crystal & symmetry & functional & percent expansion of the a axis for 1% volume expansion & percentage b-axis strain at 1% volumetric strain & percent expansion of the c axis for 1% volume expansion \\
\hline
Al3Ga2O8 & C2/m & r2SCAN & 0.32 & 0.31 & 0.31 \\